DFT results

r²SCAN run on Cd₅Pd₆Y (001) (P2/m) (remark: on (001), S next to Cd and Pd, H to Pd) finished: r²SCAN barrier height ΔE‡ for dissociating adsorbed H₂S = 0.31 eV, DFT-r2SCAN transition-state energy for bond cleavage in H₂S = -0.041 eV
r²SCAN run on Hf2AlO5 (Cmcm), on the lattice of Ti2AlO5 finished: density of states N(E) averaged over approximately E_F ± 0.4 eV = 0.125 states/eV per atom
r²SCAN run on Cr₃GaSe₈Ti (R3m), T = 300 K finished: lattice thermal conductivity (κ_l) along [100] = 8.5 W m⁻¹ K⁻¹, lattice contribution to the b-axis thermal conductivity = 8.5 W m⁻¹ K⁻¹, c-axis lattice thermal conductivity = 7.6 W m⁻¹ K⁻¹
r2SCAN+rVV10 run on Cs3Bi2UTe6 (C2/m) finished: average Bader volume of Cs = 40.8 Å³, average Bader volume of Bi = 27.1 Å³, average Bader volume of U = 25.0 Å³, average Bader volume of Te = 48.1 Å³
r²SCAN run on diamond-cubic Ge, indium–antimony defect pair (In_Ge–Sb_Ge) finished: association energy for In_Ge⁻ + Sb_Ge⁺ -> (In_Ge–Sb_Ge)⁰ (isolated defects minus complex) = 0.41 eV
HSE run on C₃Nb₂V₂ (R3m), tantalum incorporated on the niobium sublattice (6-fold site), site fraction 1/8 finished: ΔE_sub = -0.13 eV
r²SCAN run on AsHgKO₄ (I4̄) finished: in-plane (ab) electron effective mass = 0.57 m0, electron effective mass along c = 0.54 m0
r²SCAN run on IrK₂O₆Th (Fm3̄m) finished: net magnetization = 0.00 Bohr magnetons per atom
r2SCAN+U run on BaCe2O4 (Pnma) (remark: without LO-TO splitting) finished: highest optical phonon frequency at Γ = 537 cm^-1
HSE06 + SOC run on La₂STe₂ (Cmc2₁) finished: intrinsic electron or hole concentration at 900 K = 3.4e+15 cm^-3
r2SCANh run on 1T-S₂Ti (P3̄m1) finished: calculated direct gap E_g^dir = 1.13 eV
r²SCAN run on In₅Mn (I4/mcm) finished: rigidity modulus = 15.9 GPa, elastic modulus = 42.7 GPa, Poisson ratio = 0.35, density = 7.22 g/cm³, modulus of hydrostatic compression = 45.7 GPa, universal anisotropy index A^U = 0.10
r²SCAN run on AuMgRhSc (F4̄3m) finished: average Bader volume of Sc = 10.2 Å³, average Bader volume of Mg = 5.5 Å³, average Bader volume of Rh = 24.9 Å³, average Bader volume of Au = 27.2 Å³
HSE run on ErSe₆Tb₂Tl₃ (C2/m) (remark: 4f levels left out) finished: calculated electronic band gap = 1.70 eV
r2SCAN+rVV10 run on CsTe₂Zr₃ (P4/nmm) finished: ΔE_f = -0.82 eV atom⁻¹
PET-OMat-S (machine-learned potential) run on AsC₂Cr₄Ge (P6̄m2) finished: ΔE_f = -0.11 eV atom⁻¹